BeHg3S4 (space group P-43m)
functional: GGA-PBEsol
Hill shear modulus: 22.89 GPa
Hill-averaged Young's modulus: 61.73 GPa
single-crystal elastic constant C11: 86.23 GPa
single-crystal elastic constant C12: 58.74 GPa
single-crystal elastic constant C44: 32.21 GPa

C2H12MoN6O4 (space group P21/m)
functional: r2SCAN+rVV10 shifted to the HSE06 gap
real part of the refractive index at 589 nm with the electric field 40° off the a axis: 1.69
refractive index at 48° from [001] at a wavelength of 589 nm: 1.72
nb(589 nm): 1.79

monolayer MoSSe (Se side down) on PtTe
functional: r2SCAN+rVV10
unrelaxed work of separation W_sep: 0.338 J/m^2
out-of-plane spacing between the 2D layer and the electrode: 3.461 angstrom
work function Φ of the contact: 4.775 eV
vacuum-level shift ΔE_vac upon sheet adsorption: 0.769 eV

C12H9N3O2S (space group P-1)
functional: r2SCAN + SOC
VB spin splitting: 0.00 meV
linear spin-splitting coefficient for holes: 0.00 eV Å
spin-orbit-induced spin splitting in the conduction band: 0.00 meV
coefficient α of the linear-in-k spin splitting in the conduction band: 0.00 eV Å

C16H4F8S4 (space group P21/c)
functional: r2SCAN+rVV10
distance to the convex hull: 363 meV/atom
cohesive energy per atom: 5.13 eV/atom
volumetric mass density: 2.03 g cm⁻³

Pu2SrO8 (space group C2/m)
functional: HSE
calculated band-gap energy: 2.73 eV

SrPdP2O8 (space group C2/c)
functional: r²SCAN
conduction-band effective mass: 2.60 m₀

GaMoTa2 (space group P4/mmm)
functional: PBEsol+DMFT
largest long-lived d-shell local moment in the paramagnetic state: 0.096 μ_B
largest instantaneous d-electron local moment: 1.660 μ_B
mass enhancement m*/m: 1.014

PtCaSi3 (space group I4mm)
functional: r²SCAN
per-axis rms displacement of Ca atoms from equilibrium at 0 K: 0.052 angstrom
per-axis rms displacement of Pt atoms from equilibrium at 0 K: 0.030 angstrom
per-axis rms displacement of Si atoms from equilibrium at 0 K: 0.052 angstrom

VS (space group P63/mmc)
functional: r²SCAN
volumetric mass density: 4.40 g cm⁻³
energy relative to the most stable decomposition products: -95 meV/atom
cohesive energy per atom: 5.13 eV/atom
expt.: density = 4.89 g/cm³ (hexagonal, theoretical density)

Co2ZrP2 (space group I4/mmm)
functional: r²SCAN
calculated band-gap energy: 0.00 eV

melt-quenched amorphous S50Sb40Te10
functional: r2SCAN+rVV10
remark: a learned potential made the glass
harmonic specific heat at 500 K: 0.314 J g⁻¹ K⁻¹
harmonic specific heat at 600 K: 0.317 J g⁻¹ K⁻¹